First-principles data

| formula | space group | system | experimental value | theory | remark | result |
|---|---|---|---|---|---|---|
| Ca₂MnO₆Rh | P2₁/m, No. 11 | at T = 300 K | - | r2SCAN+U | - | a-axis phonon thermal conductivity κph 6.5 W/(m·K); κL,b 7.5 W/(m·K); c-axis lattice thermal conductivity 7.0 W/(m·K) |
| F₆Ni₂Pd | P-31m, No. 162 | at T = 300 K | - | r2SCAN+U | - | a-axis phonon thermal conductivity κph 10 W/(m·K); κL,b 10 W/(m·K); c-axis lattice thermal conductivity 8.6 W/(m·K) |
| Ru₇W | P-6m2, No. 187 | at T = 600 K | - | DFT-r2SCAN | metallic, and in good metals electrons carry most of the heat; by r2SCAN, their part is 51 W/(m K) at 300 K; the lattice part leaves out scattering by electrons, so may be too high | a-axis phonon thermal conductivity κph 8.7 W/(m·K); κL,b 8.7 W/(m·K); c-axis lattice thermal conductivity 11 W/(m·K) |
| LiSbSr | Pnma, No. 62 | at T = 600 K | - | r2SCAN+rVV10 | - | κL 1.5 W/(m·K); lattice contribution to thermal conductivity in the isotopically pure limit 1.6 W/(m·K); phonon thermal conductivity for a grain size of 100 nm 1.3 W/(m·K); lattice thermal diffusivity 1.0 mm²/s; CV per unit volume 1.50 MJ/(m³ K); anharmonic linewidth/frequency (heat-capacity-weighted, %) 5.1 |
| AlIn₂P₃ | I-4m2, No. 119 | at T = 300 K | - | DFT-r2SCAN | - | κL 34 W/(m·K); lattice contribution to thermal conductivity in the isotopically pure limit 34 W/(m·K); phonon thermal conductivity for a grain size of 100 nm 9.8 W/(m·K); lattice thermal diffusivity 22 mm²/s; CV per unit volume 1.53 MJ/(m³ K); anharmonic linewidth/frequency (heat-capacity-weighted, %) 0.48 |
| SSeSi | Ima2, No. 46 | at T = 300 K | - | r2SCAN+rVV10 | - | a-axis phonon thermal conductivity κph 13 W/(m·K); κL,b 0.59 W/(m·K); c-axis lattice thermal conductivity 0.69 W/(m·K) |
| Ca₂Sb₂Zn | Ibam, No. 72 | at T = 300 K | - | r2SCAN+rVV10 | - | a-axis phonon thermal conductivity κph 2.0 W/(m·K); κL,b 1.9 W/(m·K); c-axis lattice thermal conductivity 2.3 W/(m·K) |
| wurtzite zinc monoselenide | P6₃mc, No. 186 | at T = 300 K | ZnSe (F-43m): thermal conductivity 18 W/(m K) (300 K, CVD material) | DFT-r2SCAN | - | κL 17 W/(m·K); lattice contribution to thermal conductivity in the isotopically pure limit 18 W/(m·K); phonon thermal conductivity for a grain size of 100 nm 7.7 W/(m·K); lattice thermal diffusivity 9.8 mm²/s; CV per unit volume 1.73 MJ/(m³ K); anharmonic linewidth/frequency (heat-capacity-weighted, %) 0.91 |
| AgAlGe2O6 | C2/c | at 300 K | - | DFT-r2SCAN | - | κL 1.6 W/(m·K); lattice contribution to thermal conductivity in the isotopically pure limit 1.6 W/(m·K); phonon thermal conductivity for a grain size of 100 nm 1.5 W/(m·K); lattice thermal diffusivity 0.74 mm²/s; CV per unit volume 2.19 MJ/(m³ K); anharmonic linewidth/frequency (heat-capacity-weighted, %) 4.3 |
| Co₃Cr₄LaO₁₂ | Im-3, No. 204 | at T = 300 K | - | r2SCAN+U | - | κL 14 W/(m·K); lattice contribution to thermal conductivity in the isotopically pure limit 14 W/(m·K); phonon thermal conductivity for a grain size of 100 nm 7.6 W/(m·K); lattice thermal diffusivity 4.4 mm²/s; CV per unit volume 3.08 MJ/(m³ K); anharmonic linewidth/frequency (heat-capacity-weighted, %) 0.98 |
| CaNi2O4 | P2/c | at 300 K | - | r2SCAN+U | - | a-axis phonon thermal conductivity κph 6.9 W/(m·K); κL,b 9.7 W/(m·K); c-axis lattice thermal conductivity 6.3 W/(m·K) |
| terlinguaite (ClHg₂O) | - | at T = 300 K | - | DFT-r2SCAN | - | a-axis phonon thermal conductivity κph 1.0 W/(m·K); κL,b 1.1 W/(m·K); c-axis lattice thermal conductivity 0.99 W/(m·K) |